Computed values

Cu-In-Sn compound Cu$_{8}$In$_{3}$Sn (R3m) by DFT (LDA) → volume of the conventional unit cell (hexagonal axes) 505.1 Å³, number of formula units Z 3
CoPt3Sb8 (R-3) by DFT-r2SCAN → unit cell volume (hexagonal axes, 36 atoms) 799.6 Å³
Ti-Nb-Ru compound TiNbRu$_{2}$ (P4/mmm) by SevenNet-0 (machine-learned potential) → cell volume (4 atoms) 61.60 Å³
GeC3 (P-4m2) by SCAN → unit cell volume 34.18 Å³, number of atoms in the cell 4
barium calcium fluoride (BaCaF$_{2}$) (R$\bar{3}$m) by DFT-r2SCAN → unit cell volume (hexagonal axes) 315.6 Å³, number of formula units Z 3
copper indium aluminum selenide (Cu$_{2}$InAlSe$_{4}$) (Aem2) by DFT-PBEsol → cell volume V 728.4 Å³, number of atoms in the cell 32
Nb (niobium) (P6/mmm) by DFT-r2SCAN → volume of the conventional unit cell (7 atoms) 130.3 Å³
rhombohedral Ca2 Mn1 O6 W1 (R3) by r2SCAN+U → unit cell volume (hexagonal axes, 30 atoms) 370.5 Å³
calcium zinc nitride (CaZn$_{2}$N$_{2}$) (P$\bar{3}$m1) by LAK → unit cell volume (Z = 1) 63.25 Å³, volume per atom 12.65 Å³
GaInSSe (P6$_{3}$mc) by rVV10 → unit-cell volume 211.9 Å³, number of atoms in the cell 8, volume per atom 26.48 Å³
Ru-Sn compound RuSn$_{2}$ (P4$_{2}$/mnm) by DFT-PBEsol → conventional cell volume 140.3 Å³, number of formula units Z 2
LiAsSe$_{2}$ (Pm) by r2SCAN+rVV10 → unit cell volume 86.00 Å³, number of atoms in the cell 4, volume per atom 21.50 Å³
PtBi$_{2}$ (platinum dibismuthide) (P$\bar{3}$m1) by LAK → unit-cell volume (Z = 1) 94.21 Å³
hexagonal GST-147 by vdW-DF-cx → unit cell volume 369.6 Å³, number of formula units Z 1, volume per atom 30.80 Å³
HfZr2N (Cmc21) by r2SCAN+rVV10 → unit cell volume 284.0 Å³, number of formula units Z 4
Ni3P (I-4) by LAK → cell volume V (Z = 8) 353.6 Å³